Calculated properties

AuAgAl [R3m] | DFT (PBEsol) | conventional cell volume (hexagonal axes): 147.8 Å³ | number of atoms in the cell: 9
CuNa4CsO2Se [#123] | r2SCAN+D3(BJ) | volume of the conventional unit cell: 206.7 Å³ | number of formula units Z: 1
K2TlPO4 [I-42m] | DFT (PBEsol) | conventional cell volume: 281.2 Å³ | number of atoms in the cell: 16 | volume per atom: 17.57 Å³
In3MgSr [#22] | BLYP | cell volume V (20 atoms): 617.0 Å³